First-principles data

At the LDA level, Co₄HfNbSi₄ [Cmmm] shows a cell volume of 249.3 Å³ and a number of atoms in the cell of 20.